Calculated properties

formula & space group & method & result \\
\hline
orthorhombic FeTi$_6$SbO$_{16}$ & Pmmm & r2SCAN+U & net magnetization 0.00 μB per atom \\
monoclinic Nb$_2$Cr$_3$B$_4$ & P2$_1$/c & DFT-r2SCAN & CIE 1976 lightness 76; a* coordinate in CIELAB color space 1; CIE b* 2; CIELAB chroma C* 2 \\